Computed values

PrPaO4 (R-3m) by DFT (r2SCAN) (remark: 4f moments left out) => total magnetic moment 0.00 μB/formula unit
cerium dialuminide (Fd-3m) by PBE+D3 => total magnetic moment 0.84 μB/formula unit
Zr<sub>4</sub>Pt<sub>2</sub>N (Fd-3m) by DFT (r2SCAN) => total magnetic moment 0.00 μB/formula unit
Ag2MnZrSe4 (Fmm2) by hybrid DFT (HSE06) => total magnetic moment 0.00 μB/formula unit
InCdTiCl<sub>6</sub> (P312) by PBEsol+U+SOC (remark: another spin order may be lower) => total magnetic moment 1.00 μB/formula unit
Li2CaTe2 (P-3m1) by DFT (r2SCAN) => total magnetic moment 0.00 μB/formula unit
calcium hexafluoroplumbate (Fm-3m) by r2SCAN+rVV10 => total magnetic moment 0.00 μB/formula unit
Rb<sub>2</sub>NaCa<sub>4</sub>CuI<sub>12</sub> (C2/m) by r2SCAN+rVV10 => total magnetic moment 0.00 μB/formula unit